Cu₃Ni in #187 by PBEsol => energy of formation 0.01 eV per atom
La₂Pt₂Sn in #127 by r2SCAN => energy of formation -1.19 eV per atom